| crystal | space group | theory | result |
|---|---|---|---|
| TlZr2O2 | I4/mmm | r2SCAN | theoretical density 8.63 g/cm^3; energy above the lowest-energy combination of other phases 91 meV atom⁻¹; atomization energy per atom 6.06 eV per atom; density of states at the Fermi energy 0.41 per eV per atom |
| Mg3BiAs2P | Pmmm | r²SCAN+rVV10 | theoretical density 5.02 g/cm^3; energy above the lowest-energy combination of other phases 162 meV atom⁻¹; atomization energy per atom 2.94 eV per atom; density of states at the Fermi energy 0.24 per eV per atom |
| tristrontium tungstate (Sr3WO6) | P21/c, #14 | r2SCAN | theoretical density 6.30 g/cm^3; energy above the lowest-energy combination of other phases -22 meV atom⁻¹; atomization energy per atom 6.03 eV per atom |
| BaFeN3 | Pmc21, #26 | r2SCAN | theoretical density 4.45 g/cm^3 |